{"formula": "monoclinic Ti3O3N2", "sg": "Cm", "case": "electron carriers", "xc": "HSE06 + SOC", "largest ratio of power factor to scattering time at 300 K [×10¹⁰ W/(m K² s)]": 9.1, "largest ratio of power factor to scattering time at 600 K [×10¹⁰ W/(m K² s)]": 20, "largest ratio of power factor to scattering time at 900 K [×10¹⁰ W/(m K² s)]": 28}
{"formula": "AgCu2PSe4", "sg": "I-42m", "case": "holes", "xc": "r²SCAN + SOC", "remark": "The undoped crystal's own electrons and holes change the coefficient by 10 μV/K or more up to 10¹⁸ per cm³ at 600 K and up to 10¹⁹ at 900 K, and the second set's often at heavier doping and lower temperature too. Those values, of which some even have their sign reversed, hang on the gap, and on giving electrons and holes the same relaxation time. r2SCAN usually makes a gap too narrow. HSE06 gives these bands a gap of 1.22 eV", "max. power factor/τ (Seebeck magnitude ≥ 100 μV/K, T = 300 K) [×10¹⁰ W/(m K² s)]": 21}
{"formula": "Ag2CdSiTeSe3", "sg": "Cm", "case": "holes", "xc": "r²SCAN + SOC", "remark": "The undoped crystal's own electrons and holes change the coefficient by 10 μV/K or more up to 10¹⁸ per cm³ at 600 K and up to 10¹⁹ at 900 K, and the second set's often at heavier doping and lower temperature too. Those values, of which some even have their sign reversed, hang on the gap, and on giving electrons and holes the same relaxation time. r2SCAN usually makes a gap too narrow. HSE06 gives these bands a gap of 1.20 eV", "largest ratio of power factor to scattering time at 300 K [×10¹⁰ W/(m K² s)]": 19, "largest ratio of power factor to scattering time at 600 K [×10¹⁰ W/(m K² s)]": 33, "largest ratio of power factor to scattering time at 900 K [×10¹⁰ W/(m K² s)]": 44}
{"formula": "hexagonal La2O2S", "case": "electron carriers", "xc": "r²SCAN + SOC", "largest ratio of power factor to scattering time at 300 K [×10¹⁰ W/(m K² s)]": 17, "largest ratio of power factor to scattering time at 600 K [×10¹⁰ W/(m K² s)]": 39, "largest ratio of power factor to scattering time at 900 K [×10¹⁰ W/(m K² s)]": 53}
{"formula": "beta-quartz-type AlPO4", "case": "valence-band holes", "xc": "r²SCAN + SOC", "remark": "The holes are so heavy that they may hop rather than move in bands, which the calculation assumes", "largest ratio of power factor to scattering time at 300 K [×10¹⁰ W/(m K² s)]": 23, "largest ratio of power factor to scattering time at 600 K [×10¹⁰ W/(m K² s)]": 28, "largest ratio of power factor to scattering time at 900 K [×10¹⁰ W/(m K² s)]": 29}
{"formula": "trigonal WInBiO6", "sg": "P-31c", "case": "electron carriers", "xc": "HSE06 + SOC", "largest ratio of power factor to scattering time at 300 K [×10¹⁰ W/(m K² s)]": 9.8, "largest ratio of power factor to scattering time at 600 K [×10¹⁰ W/(m K² s)]": 25, "largest ratio of power factor to scattering time at 900 K [×10¹⁰ W/(m K² s)]": 36}
{"formula": "tetragonal Cu2CaF8", "sg": "I422", "case": "valence-band holes", "xc": "r²SCAN + SOC", "remark": "The undoped crystal's own electrons and holes change the coefficient by 10 μV/K or more up to 10¹⁸ per cm³ at 900 K, and the second set's often at heavier doping and lower temperature too. Those values hang on the gap, and on giving electrons and holes the same relaxation time. r2SCAN usually makes a gap too narrow. HSE06 gives these bands a gap of 3.84 eV; The holes are so heavy that they may hop rather than move in bands, which the calculation assumes", "largest ratio of power factor to scattering time at 300 K [×10¹⁰ W/(m K² s)]": 14, "largest ratio of power factor to scattering time at 600 K [×10¹⁰ W/(m K² s)]": 13, "largest ratio of power factor to scattering time at 900 K [×10¹⁰ W/(m K² s)]": 10}
{"formula": "orthorhombic Ag2GeSiTe4", "sg": "Fmm2", "case": "electron carriers", "xc": "r²SCAN + SOC", "remark": "The undoped crystal's own electrons and holes change the coefficient by 10 μV/K or more up to 10¹⁸ per cm³ at 300 K, up to 10¹⁹ at 600 K and up to 10¹⁹ at 900 K, and the second set's often at heavier doping and lower temperature too. Those values hang on the gap, and on giving electrons and holes the same relaxation time. r2SCAN usually makes a gap too narrow. HSE06 gives these bands a gap of 0.41 eV", "max. power factor/τ (Seebeck magnitude ≥ 100 μV/K, T = 300 K) [×10¹⁰ W/(m K² s)]": 2.1, "max. power factor/τ (Seebeck magnitude ≥ 100 μV/K, T = 600 K) [×10¹⁰ W/(m K² s)]": 48}
{"formula": "orthorhombic TiHfO4", "sg": "P2_12_12", "case": "valence-band holes", "xc": "r²SCAN + SOC", "largest ratio of power factor to scattering time at 300 K [×10¹⁰ W/(m K² s)]": 18, "largest ratio of power factor to scattering time at 600 K [×10¹⁰ W/(m K² s)]": 36, "largest ratio of power factor to scattering time at 900 K [×10¹⁰ W/(m K² s)]": 43}
{"formula": "cubic Ti3Zn2O8", "case": "electron carriers", "xc": "HSE06 + SOC", "largest ratio of power factor to scattering time at 300 K [×10¹⁰ W/(m K² s)]": 3.6, "largest ratio of power factor to scattering time at 600 K [×10¹⁰ W/(m K² s)]": 8.7}
{"formula": "2H-ZnS", "case": "electron carriers", "xc": "HSE06 + SOC", "largest ratio of power factor to scattering time at 300 K [×10¹⁰ W/(m K² s)]": 1.8, "largest ratio of power factor to scattering time at 600 K [×10¹⁰ W/(m K² s)]": 5.1, "largest ratio of power factor to scattering time at 900 K [×10¹⁰ W/(m K² s)]": 9.1}
{"formula": "hexagonal Al2CaO4", "case": "valence-band holes", "xc": "r²SCAN + SOC", "largest ratio of power factor to scattering time at 300 K [×10¹⁰ W/(m K² s)]": 5.4}
{"formula": "cubic CuSbF6", "sg": "Fm-3m", "case": "electron carriers", "xc": "HSE06 + SOC", "largest ratio of power factor to scattering time at 300 K [×10¹⁰ W/(m K² s)]": 3.2, "largest ratio of power factor to scattering time at 600 K [×10¹⁰ W/(m K² s)]": 8.8, "largest ratio of power factor to scattering time at 900 K [×10¹⁰ W/(m K² s)]": 16}
{"formula": "cubic NbAu3Te4", "sg": "P-43m", "case": "valence-band holes", "xc": "HSE06 + SOC", "largest ratio of power factor to scattering time at 300 K [×10¹⁰ W/(m K² s)]": 7.4, "largest ratio of power factor to scattering time at 600 K [×10¹⁰ W/(m K² s)]": 24, "largest ratio of power factor to scattering time at 900 K [×10¹⁰ W/(m K² s)]": 42}
{"formula": "monoclinic V4Ba3O13", "sg": "C2/c", "case": "electron carriers", "xc": "r²SCAN + SOC", "remark": "The electrons are so heavy that they may hop rather than move in bands, which the calculation assumes", "largest ratio of power factor to scattering time at 300 K [×10¹⁰ W/(m K² s)]": 1.7, "largest ratio of power factor to scattering time at 900 K [×10¹⁰ W/(m K² s)]": 0.84}
{"formula": "monoclinic ZnPSeS2", "sg": "C2/m", "case": "electron carriers", "xc": "r²SCAN + SOC", "largest ratio of power factor to scattering time at 300 K [×10¹⁰ W/(m K² s)]": 11, "largest ratio of power factor to scattering time at 600 K [×10¹⁰ W/(m K² s)]": 36, "largest ratio of power factor to scattering time at 900 K [×10¹⁰ W/(m K² s)]": 63}